DFT results

Task: estimate the DFT-HSE06 result for the (100) surface of Sc5Co (C2/m) (10.1 Å film) (remark: doubtful: it includes the strain energy of another functional's geometry).
Answer: surface formation energy 1.16 J/m^2

Q: What does r2SCAN with HSE06 band edges give for VIr on InP(001) (remark: this method failed its lab check)?
A: The Schottky barrier height for electrons is 0.16 eV and the Schottky barrier height for holes is 1.18 eV.

Q: What does DFT-r2SCAN give for Nb1 Ta2 Zn1 (P4/mmm, no. 123)?
A: The mean Bader charge on tantalum atoms is 0.29 e, the mean Bader charge on niobium atoms is 0.10 e and the mean Bader charge on zinc atoms is -0.68 e.

Q: What does DFT-HSE06 give for a C dopant on a Si site in β-trisilicon tetranitride (remark: C_Si(-4) can rearrange into a lower defect; some electrons of C_Si(-4) may be the host's own; C_Si(-4) may not be converged; shallow levels aren't counted)?
A: The lower limit of the stable charge-state range is -4 e.